Computed values

Calculations on Ba3Si2Zn in P21/c with r2SCAN meta-GGA yield an electron effective mass of 2.40 m_e. Calculations on CdHg2O6Se in P-1 with r2SCAN meta-GGA yield an electron effective mass of 0.41 m_e. With GFN1-xTB (tight binding), we obtain for Ag2CaCl4 in C2/m (remark: doubtful: it relaxed to a cell whose proportions differ from the given one's by over 8%) an electron effective mass of 3.46 m_e. Calculations on C20H22MnN12O4 in P-1 with r2SCAN+rVV10 yield an electron effective mass of 2.90 m_e. Calculations on Cd2K2STe2 in C2/m with r2SCAN meta-GGA yield an electron effective mass of 0.22 m_e. Calculations on NpO6Sr2Ti in C2/m with r2SCAN meta-GGA yield an electron effective mass of 2.50 m_e. Calculations on C14H8O2 in P21/c (at 1 GPa) with MS1 yield an electron effective mass of 2.75 m_e. With r2SCAN meta-GGA, we obtain for AlInSb2 in R3m (+1% biaxial strain in the (0001) plane) an electron effective mass of 0.06 m_e. Calculations on Ge3Li4O10Si in P1 with r2SCAN meta-GGA yield an electron effective mass of 0.58 m_e. Calculations on CdS in P3m1 with DFT (PBEsol) yield an electron effective mass of 0.12 m_e. In the lab, CdS (P63mc) shows an electron mass of 0.2 m_e (0 K). Calculations on BiCr2O6Sr in P1 with r2SCAN+U yield an electron effective mass of 4.50 m_e. With EV93, we obtain for BaBe2P2 in I4/mmm an electron effective mass of 0.53 m_e. Calculations on Cs3NaNp3S8 in R-3m with r2SCAN+rVV10 yield an electron effective mass of 8.20 m_e. With rev-vdW-DF2, we obtain for O5Ta2 in P-1 an electron effective mass of 1.14 m_e. With r2SCAN meta-GGA, we obtain for CoNa3S8Sn3 in R-3m an electron effective mass of 1.10 m_e. With HSE06+D3, we obtain for W2MoSe6 in P-6m2 (+1.5% biaxial strain in the (0001) plane, other dimensions held) an electron effective mass of 0.61 m_e. Calculations on Pr2NiZrO6 in P21/c with r2SCAN+U yield an electron effective mass of 5.80 m_e. Calculations on Au2Cs3P2Rb in Pm with WC yield an electron effective mass of 0.35 m_e. Calculations on SSc4SeTe4 in Cm with r2SCAN+D3(BJ) (remark: doubtful) yield an electron effective mass of 0.60 m_e. With GFN1-xTB (tight binding), we obtain for Ag2BeI4 in I-42m an electron effective mass of 0.34 m_e. With DFT (PBEsol), we obtain for AsNa6PS8 in Pm (remark: doubtful) an electron effective mass of 1.81 m_e. With r2SCAN+U, we obtain for CaF6InMo in P-31c an electron effective mass of 1.00 m_e. With r2SCAN+rVV10, we obtain for K2MgTe2 in Ibam an electron effective mass of 0.26 m_e. With HSEsol, we obtain for CdCu2Ga2S6Zn in P1 an electron effective mass of 0.19 m_e. With r2SCAN+SOC, we obtain for K2PtSSe in C2/c an electron effective mass of 0.62 m_e. Calculations on K10Si12Sr in I-43m with r2SCAN meta-GGA yield an electron effective mass of 1.40 m_e. Calculations on O3PbTi in Amm2 with DFT (PBEsol) yield an electron effective mass of 0.81 m_e. Calculations on Al2Cl8In in C2/m with r2SCAN+rVV10 yield an electron effective mass of 19.00 m_e. With EV93, we obtain for CaGa4O7 in C2/c (+0.5% uniaxial strain along [010]) an electron effective mass of 0.39 m_e. With r2SCAN+rVV10, we obtain for C8H12CuN2O8S2 in P21/c an electron effective mass of 23.00 m_e. Calculations on BaH7K5 in Cmcm with r2SCAN meta-GGA yield an electron effective mass of 0.73 m_e. With r2SCAN+rVV10, we obtain for KPaPtSe3 in Cmcm an electron effective mass of 12.00 m_e.